First-principles data

rhombohedral TlFeF6 (#148) was studied in r²SCAN+U, where its modulus of rigidity equals 22 GPa and its Young's modulus E equals 52 GPa.
orthorhombic HoPtAl (#62) was studied in r²SCAN, where its modulus of rigidity equals 40.8 GPa, its Young's modulus E equals 111 GPa, its Poisson's ratio equals 0.35, its ρ_calc equals 11.1 g/cm^3, its hydrostatic bulk modulus equals 125 GPa and its universal anisotropy index A^U equals 0.82.
Within r²SCAN, SrEr2S4 (Pnma) is found to have a modulus of rigidity of 36.9 GPa, a Young's modulus E of 93.7 GPa, a Poisson's ratio of 0.27, a ρ_calc of 5.43 g/cm^3, a hydrostatic bulk modulus of 66.9 GPa and a universal anisotropy index A^U of 0.18. In the lab, SrEr2S4 (Pnma) shows a density of 5.47 g/cm³ (CaFe2O4 type, X-ray density).
Within r²SCAN, Be2SeS (R3m) is found to have a modulus of rigidity of 63 GPa and a Young's modulus E of 152 GPa.